At the DFT-r2SCAN level, tetragonal Zr2HfMg2 (I4/mmm, tetragonal) shows a per-atom electron population of the occupied Hf(5d) states of 3.0, a DOS-weighted average of E − E_F over occupied Hf 5d states of -1.56 eV, a per-atom electron population of the occupied Zr(4d) states of 3.3 and a DOS-weighted average of E − E_F over occupied Zr 4d states of -1.39 eV.
According to r2SCAN+rVV10, monoclinic PaSc2Na3Te6 (C2/m, monoclinic) has a per-atom electron population of the occupied Sc(3d) states of 1.7, a DOS-weighted average of E − E_F over occupied Sc 3d states of -3.12 eV, a per-atom electron population of the occupied Pa(6d) states of 2.6, a per-atom electron population of the occupied Pa(5f) states of 1.9, a DOS-weighted average of E − E_F over occupied Pa 5f states of -1.16 eV and a per-atom electron population of the occupied Te(5s) states of 1.7.
According to DFT-r2SCAN, tetragonal YbSe2 (P4/nmm, tetragonal) has a per-atom electron population of the occupied Yb(5d) states of 1.9, a per-atom electron population of the occupied Yb(4f) states of 13.4, a DOS-weighted average of E − E_F over occupied Yb 4f states of -1.11 eV, a per-atom electron population of the occupied Se(4p) states of 4.4 and a DOS-weighted average of E − E_F over occupied Se 4p states of -2.71 eV.
According to DFT-r2SCAN, Ta2Ga (I4/mcm) has a per-atom electron population of the occupied Ta(5d) states of 4.0, a DOS-weighted average of E − E_F over occupied Ta 5d states of -2.20 eV, a per-atom electron population of the occupied Ga(4s) states of 1.0, a DOS-weighted average of E − E_F over occupied Ga 4s states of -7.72 eV, a per-atom electron population of the occupied Ga(4p) states of 2.5 and a DOS-weighted average of E − E_F over occupied Ga 4p states of -3.58 eV.
According to DFT-r2SCAN, orthorhombic Zn10Mn3 (Fmm2, orthorhombic) has a per-atom electron population of the occupied Mn(3d) states of 5.8, a DOS-weighted average of E − E_F over occupied Mn 3d states of -3.10 eV, a per-atom electron population of the occupied Zn(3d) states of 10 and a DOS-weighted average of E − E_F over occupied Zn 3d states of -7.83 eV.
At the r2SCAN+U level, monoclinic PdFeBi2O6 (P2_1/c, monoclinic) shows a per-atom electron population of the occupied Pd(4d) states of 8.2, a normalized first moment of the occupied Pd 4d projected density of states about the VBM of -3.45 eV, a per-atom electron population of the occupied O(2p) states of 5.0 and a normalized first moment of the occupied O 2p projected density of states about the VBM of -3.66 eV.
According to DFT-r2SCAN, trigonal Ir2ScBa3O9 (P-3m1, trigonal) has a per-atom electron population of the occupied Ba(5p) states of 5.9, a DOS-weighted average of E − E_F over occupied Ba 5p states of -11.87 eV, a per-atom electron population of the occupied Sc(3d) states of 1.3, a DOS-weighted average of E − E_F over occupied Sc 3d states of -4.14 eV, a per-atom electron population of the occupied Ir(5d) states of 6.5 and a DOS-weighted average of E − E_F over occupied Ir 5d states of -4.38 eV.
According to DFT-r2SCAN, La2RhPd2 (Amm2) has a per-atom electron population of the occupied Pd(4d) states of 9.3 and a DOS-weighted average of E − E_F over occupied Pd 4d states of -3.08 eV.
At the r2SCAN+rVV10 level, monoclinic Sn2HgBr4 (Cc, monoclinic) shows a per-atom electron population of the occupied Hg(5d) states of 10, a normalized first moment of the occupied Hg 5d projected density of states about the VBM of -5.67 eV, a per-atom electron population of the occupied Sn(5s) states of 2.0, a normalized first moment of the occupied Sn 5s projected density of states about the VBM of -5.51 eV, a per-atom electron population of the occupied Sn(5p) states of 1.6 and a per-atom electron population of the occupied Br(4p) states of 5.4.
At the DFT-r2SCAN level, monoclinic Au2BaAs2 (C2/m, monoclinic) shows a per-atom electron population of the occupied Ba(5p) states of 6.0, a DOS-weighted average of E − E_F over occupied Ba 5p states of -13.68 eV, a per-atom electron population of the occupied Au(5d) states of 9.6, a DOS-weighted average of E − E_F over occupied Au 5d states of -4.58 eV, a per-atom electron population of the occupied As(4s) states of 1.8 and a DOS-weighted average of E − E_F over occupied As 4s states of -10.85 eV.
At the DFT-r2SCAN level, monoclinic MoDyO4Cl (C2/m, monoclinic) shows a per-atom electron population of the occupied Dy(5d) states of 1.2, a normalized first moment of the occupied Dy 5d projected density of states about the VBM of -3.19 eV, a per-atom electron population of the occupied Mo(4d) states of 3.4, a normalized first moment of the occupied Mo 4d projected density of states about the VBM of -4.63 eV, a per-atom electron population of the occupied O(2p) states of 4.7 and a normalized first moment of the occupied O 2p projected density of states about the VBM of -2.93 eV.
At the r2SCAN+U level, rhombohedral EuCo2As2O8 (R-3, rhombohedral) shows a per-atom electron population of the occupied As(4s) states of 0.5, a DOS-weighted average of E − E_F over occupied As 4s states of -12.36 eV, a per-atom electron population of the occupied As(4p) states of 1.2, a DOS-weighted average of E − E_F over occupied As 4p states of -8.57 eV, a per-atom electron population of the occupied O(2p) states of 4.8 and a DOS-weighted average of E − E_F over occupied O 2p states of -6.24 eV.
At the DFT-r2SCAN level, kotulskite (PdTe) (P63/mmc) shows a per-atom electron population of the occupied Pd(4d) states of 9.2, a DOS-weighted average of E − E_F over occupied Pd 4d states of -3.26 eV, a per-atom electron population of the occupied Te(5s) states of 1.8, a DOS-weighted average of E − E_F over occupied Te 5s states of -11.99 eV, a per-atom electron population of the occupied Te(5p) states of 4.1 and a DOS-weighted average of E − E_F over occupied Te 5p states of -3.99 eV.
According to DFT-r2SCAN, Ca5Si3F (I4/mcm) has a per-atom electron population of the occupied Si(3p) states of 4.1, a DOS-weighted average of E − E_F over occupied Si 3p states of -1.42 eV, a per-atom electron population of the occupied F(2p) states of 5.8 and a DOS-weighted average of E − E_F over occupied F 2p states of -7.32 eV.
At the DFT-r2SCAN level, SrFeIrAs2 (I-4m2) shows a per-atom electron population of the occupied As(4p) states of 4.0 and a DOS-weighted average of E − E_F over occupied As 4p states of -4.29 eV.
According to DFT-r2SCAN, hexagonal Ga5PdSc3 (P-62m, hexagonal) has a per-atom electron population of the occupied Sc(3d) states of 1.8, a DOS-weighted average of E − E_F over occupied Sc 3d states of -2.02 eV, a per-atom electron population of the occupied Pd(4d) states of 9.2, a DOS-weighted average of E − E_F over occupied Pd 4d states of -4.02 eV, a per-atom electron population of the occupied Ga(4s) states of 1.0 and a DOS-weighted average of E − E_F over occupied Ga 4s states of -7.21 eV.
At the DFT-r2SCAN level, orthorhombic Mo5Ta (Cmmm, orthorhombic) shows a per-atom electron population of the occupied Ta(5d) states of 3.9, a DOS-weighted average of E − E_F over occupied Ta 5d states of -2.54 eV, a per-atom electron population of the occupied Mo(4d) states of 5.2 and a DOS-weighted average of E − E_F over occupied Mo 4d states of -2.71 eV.
According to DFT-r2SCAN, hexagonal Ga2Ni3Y (P6/mmm, hexagonal) has a per-atom electron population of the occupied Ga(4p) states of 2.5 and a DOS-weighted average of E − E_F over occupied Ga 4p states of -3.73 eV.
At the r2SCAN+rVV10 level, Rb2Cu2MnTe4 (C2/m) shows a per-atom electron population of the occupied Rb(4p) states of 6.0, a DOS-weighted average of E − E_F over occupied Rb 4p states of -11.39 eV, a per-atom electron population of the occupied Cu(3d) states of 9.7, a DOS-weighted average of E − E_F over occupied Cu 3d states of -2.74 eV, a per-atom electron population of the occupied Mn(3d) states of 5.5 and a DOS-weighted average of E − E_F over occupied Mn 3d states of -3.20 eV.
At the DFT-r2SCAN level, alpha-zinc molybdate shows a per-atom electron population of the occupied Zn(3d) states of 9.9, a normalized first moment of the occupied Zn 3d projected density of states about the VBM of -3.84 eV, a per-atom electron population of the occupied Mo(4d) states of 3.4, a normalized first moment of the occupied Mo 4d projected density of states about the VBM of -3.80 eV, a per-atom electron population of the occupied O(2p) states of 4.9 and a normalized first moment of the occupied O 2p projected density of states about the VBM of -2.30 eV.
At the r2SCAN+rVV10 level, monoclinic C16H9N3O2 (Cc, monoclinic) shows a per-atom electron population of the occupied C(2p) states of 2.7, a normalized first moment of the occupied C 2p projected density of states about the VBM of -4.41 eV, a per-atom electron population of the occupied H(1s) states of 0.7, a normalized first moment of the occupied H 1s projected density of states about the VBM of -5.17 eV, a per-atom electron population of the occupied O(2p) states of 4.6 and a normalized first moment of the occupied O 2p projected density of states about the VBM of -2.85 eV.
According to DFT-r2SCAN, orthorhombic Sn2Y5Si2 (Cmce, orthorhombic) has a per-atom electron population of the occupied Si(3p) states of 3.1 and a DOS-weighted average of E − E_F over occupied Si 3p states of -2.15 eV.
According to r2SCAN+rVV10, RaOs2F12 (P-1) has a per-atom electron population of the occupied Os(5d) states of 5.0, a normalized first moment of the occupied Os 5d projected density of states about the VBM of -4.32 eV, a per-atom electron population of the occupied F(2p) states of 5.5 and a normalized first moment of the occupied F 2p projected density of states about the VBM of -4.04 eV.
According to DFT-r2SCAN, monoclinic GaRhLa4 (C2/c, monoclinic) has a per-atom electron population of the occupied Ga(4s) states of 1.2, a DOS-weighted average of E − E_F over occupied Ga 4s states of -5.82 eV, a per-atom electron population of the occupied Ga(4p) states of 2.1 and a DOS-weighted average of E − E_F over occupied Ga 4p states of -1.20 eV.